Computed values

At the r2SCAN level, Ga2Al22Hf9Sc3 (space group P1) (close pair) shows a shortest Ga–Ga distance of 2.650 angstrom.